First-principles data

With PBE+U, we obtain for tetragonal EuCu9Si4 [I4/mcm] (remark: another spin order may be lower) a net magnetic moment of 7.06 μB/formula unit.
With r2SCAN meta-GGA, we obtain for monoclinic Yb2Cr2C3 [C2/m] (remark: the magnetic order is undecided) a net moment per formula unit of 0.00 μB.
With r2SCAN meta-GGA, we obtain for tetragonal MgCuAs [P4/nmm] a magnetic moment of 0.00 μB per formula unit.
With optB88-vdW, we obtain for D022 VNi3 [I4/mmm] a total magnetic moment of 0.00 μB per formula unit.
Calculations on cubic LiGdPt6O8 [Pm-3] with PBE+U (remark: another spin order may be lower) yield a net moment per formula unit of 6.98 μB.
Calculations on Hf2TcGa2 [Pbam] with r2SCAN meta-GGA yield a magnetic moment of 0.00 μB/formula unit.
With r2SCAN meta-GGA, we obtain for monoclinic PuNbO4 [C2/c] a magnetic moment of 0.00 μB/formula unit.
With r2SCAN meta-GGA, we obtain for ZnTa2O5 [I41/amd] a magnetic moment of 0.00 μB per formula unit.
Calculations on rhombohedral molybdenum disulfide with r2SCAN+rVV10 yield a total spin moment of 0.00 μB/formula unit.
With r2SCAN+rVV10, we obtain for NbSe2 [P63/mmc] a magnetic moment per formula unit of 0.00 μB.
With r2SCAN+rVV10, we obtain for PtWCl6 [C2/m] a net moment of 0.00 μB/formula unit.
With DFT-LDA, we obtain for hexagonal UPtSn [P-62m] (remark: other calculations of this phase find no net moment) a total spin moment of 2.56 μB per formula unit.
Calculations on Na2Co3TaO8 [P1] with PBE+U yield a total spin moment of 0.00 μB per formula unit.
Calculations on B2 NbRu [Pm-3m] with r2SCAN meta-GGA yield a magnetic moment of 0.49 μB per formula unit.
Calculations on YMo4N5 [P4/mmm] with r2SCAN meta-GGA yield a total magnetic moment per formula unit of 0.00 μB.
Calculations on CrW2O6 [P42/mnm] with r2SCAN meta-GGA yield a total spin moment of 0.00 μB per formula unit.
With r2SCAN+rVV10, we obtain for rhombohedral Pb2AcF7 [R3m] a net moment of 0.00 μB/formula unit.
Calculations on WMoSe2S2 [P-6m2] with HSE06+D3 yield a total magnetic moment of 0.00 μB per formula unit.
With r2SCAN meta-GGA, we obtain for Tb3V [Pnma] (remark: 4f moments left out) a net moment per formula unit of 0.00 μB.
With r2SCAN meta-GGA, we obtain for Zr4SnC3 [R-3m] a total spin moment per formula unit of 0.00 μB.
With r2SCAN meta-GGA, we obtain for cubic Co3Ir [Pm-3m] a net moment per formula unit of 6.99 μB.
Calculations on MnVPt6Ni [Fmm2] with DFT (PBEsol) (remark: another spin order may be lower) yield a total magnetic moment of 3.92 μB per formula unit.
Calculations on anti-K2NiF4-type K4OBr2 with r2SCAN+rVV10 yield a magnetic moment of 0.00 μB per formula unit.
Calculations on tetragonal K4Mg2TiIrO6F6 [I4/mmm] with r2SCAN+rVV10 yield a net magnetic moment of 0.00 μB/formula unit.
Calculations on hexagonal IrAu [P-6m2] with BLYP yield a net magnetic moment of 0.34 μB per formula unit.
With r2SCAN meta-GGA, we obtain for tetragonal FrPuO4 [P4/mmm] a total spin moment per formula unit of 0.00 μB.
With vdW-DF2, we obtain for tetragonal spinel zinc manganite (remark: in its own antiferromagnetic order) a magnetic moment of 0.00 μB/formula unit.
With r2SCAN+U, we obtain for triclinic Pb2HfMoO6 [P-1] a total spin moment of 0.00 μB/formula unit.
Calculations on Fr2NpO4 [I4/mmm] with r2SCAN meta-GGA yield a net moment per formula unit of 0.00 μB.
Calculations on orthorhombic K2Ni3S4 [Fmmm] with r2SCAN+rVV10 yield a net moment of 0.00 μB/formula unit.
With DFT (PBEsol), we obtain for rhombohedral MgMn2F6 [R-3] a total magnetic moment of 10.00 μB per formula unit.
With HSEsol, we obtain for Ni4ZnO5 [Immm] (remark: not the ground state) a total spin moment of 8.0 μB/formula unit.